We ran r²SCAN+rVV10 on CH7CuN9 [C2/c] and found that its elastic constant (C44) is 14.7 GPa, its elastic constant (C55) is 28.8 GPa, its elastic constant (C66) is 12.5 GPa, its elastic constant (C15) is 17.3 GPa, its elastic constant (C25) is 8.7 GPa and its elastic constant (C35) is 26.5 GPa.

When sodalite-type tetracalcium trialuminate is calculated with r²SCAN, the elastic constant (C11) is 141 GPa, the elastic constant (C12) is 81.3 GPa and the elastic constant (C44) is 39.4 GPa.

When calcium ferrite (CaFe2O4) [Cmcm] is calculated with r²SCAN+U, the elastic constant (C11) is 333 GPa, the elastic constant (C12) is 97.7 GPa, the elastic constant (C13) is 106 GPa, the elastic constant (C22) is 293 GPa, the elastic constant (C23) is 137 GPa and the elastic constant (C33) is 301 GPa.

When Cs2TeSe4 [C2/m] is calculated with r²SCAN+rVV10, the elastic constant (C11) is 32.4 GPa, the elastic constant (C12) is 18.3 GPa, the elastic constant (C13) is 11.7 GPa, the elastic constant (C22) is 30.7 GPa, the elastic constant (C23) is 12.5 GPa and the elastic constant (C33) is 31.4 GPa.

We ran r²SCAN on iron cobalt silicide (Fe6CoSi) [P4/mmm] and found that its elastic constant (C11) is 310 GPa, its elastic constant (C12) is 82.8 GPa, its elastic constant (C13) is 153 GPa, its elastic constant (C33) is 239 GPa, its elastic constant (C44) is 136 GPa and its elastic constant (C66) is 58.2 GPa.

We ran r²SCAN on intermetallic YFe3 [P63/mmc] and found that its elastic constant (C11) is 183 GPa, its elastic constant (C12) is 76.4 GPa, its elastic constant (C13) is 66.8 GPa, its elastic constant (C33) is 214 GPa and its elastic constant (C44) is 48.8 GPa.

We ran r²SCAN on intermetallic LaMgPd [P-62m] and found that its elastic constant (C11) is 82.3 GPa, its elastic constant (C12) is 46.6 GPa, its elastic constant (C13) is 55.1 GPa, its elastic constant (C33) is 90.2 GPa and its elastic constant (C44) is 29.0 GPa.

We ran r²SCAN on silver niobium oxide (Ag2Nb4O11) [Cc] and found that its elastic constant (C44) is 36.8 GPa, its elastic constant (C55) is 42.5 GPa, its elastic constant (C66) is 16.9 GPa, its elastic constant (C15) is -9.3 GPa, its elastic constant (C25) is -12.1 GPa and its elastic constant (C35) is -21.6 GPa.